DFT results

- Cu2InF6 [Pnnm]: DFT-r2SCAN energy above the convex hull 88 meV per atom, crystal binding energy relative to isolated atoms 3.79 eV/atom, density ρ 4.80 g/cm³
- vanadium oxydifluoride [P1]: r²SCAN+U energy above the convex hull 26 meV per atom, density ρ 3.49 g/cm³ [experimental value: VOF2 (phase not stated): density = 3.396 g/cm³ (293 K, pycnometry)]
- BaMnSn2Br8 [P-1]: r²SCAN+U+rVV10 energy above the convex hull 59 meV per atom, density ρ 4.74 g/cm³, SOC-corrected formation energy -1.304 eV/atom
- NaLiSr2H6 [Fm-3m]: DFT-r2SCAN energy above the convex hull 75 meV per atom, crystal binding energy relative to isolated atoms 2.51 eV/atom, density ρ 2.87 g/cm³
- RbNa2Fe3(P2O7)2Cl [C2/c]: r²SCAN+U energy above the convex hull 0.0 meV per atom, density ρ 3.49 g/cm³
- Bi4O5F2 [P-1]: DFT-r2SCAN energy above the convex hull 95 meV per atom, crystal binding energy relative to isolated atoms 3.83 eV/atom, density ρ 8.17 g/cm³, SOC-corrected formation energy -1.389 eV/atom
- boron phosphide [R-3m]: DFT-r2SCAN energy above the convex hull 107 meV per atom, crystal binding energy relative to isolated atoms 5.17 eV/atom, density ρ 2.96 g/cm³ [experimental value: BP (F-43m): cohesive energy = 5.04 eV per atom (heats of formation); BP (sphalerite, F-43m): density = 2.97 g/cm³ (theoretical (X-ray) density)]
- Mg2Se3O8 [C2/c]: DFT-r2SCAN energy above the convex hull 21 meV per atom, crystal binding energy relative to isolated atoms 4.13 eV/atom, density ρ 3.66 g/cm³
- Li2FeI4 [P-42m]: r²SCAN+U+rVV10 energy above the convex hull 30 meV per atom, density ρ 3.97 g/cm³, SOC-corrected formation energy -0.919 eV/atom
- Ba4Cu2Sc2O9 [Fmmm]: r²SCAN+U energy above the convex hull 6 meV per atom, density ρ 5.54 g/cm³
- AgPtF5 [C2/c]: DFT-r2SCAN energy above the convex hull 33 meV per atom, crystal binding energy relative to isolated atoms 3.27 eV/atom, density ρ 6.25 g/cm³, SOC-corrected formation energy -1.444 eV/atom
- RbAgHgCl4 [P21/m]: r²SCAN+rVV10 energy above the convex hull 57 meV per atom, crystal binding energy relative to isolated atoms 2.62 eV/atom, density ρ 4.59 g/cm³, SOC-corrected formation energy -1.186 eV/atom
- CaCu3Ga2Ta2O12 [Pn-3]: r²SCAN+U energy above the convex hull 35 meV per atom, density ρ 7.39 g/cm³, SOC-corrected formation energy -2.277 eV/atom
- Cs6AtBr5 [C2/m]: r²SCAN+rVV10 energy above the convex hull 49 meV per atom, density ρ 3.96 g/cm³, SOC-corrected formation energy -1.916 eV/atom
- AgGaGeSe4 [I-4]: r²SCAN+rVV10 energy above the convex hull 0.0 meV per atom, crystal binding energy relative to isolated atoms 3.45 eV/atom, density ρ 5.41 g/cm³ [experimental value: AgGaGeSe4 (tetragonal, I-42d): density = 5.389 g/cm³ (calculated from X-ray cell)]
- SrAcAsSe [R3m]: r²SCAN+rVV10 energy above the convex hull 58 meV per atom, crystal binding energy relative to isolated atoms 4.91 eV/atom, density ρ 6.06 g/cm³, SOC-corrected formation energy -2.023 eV/atom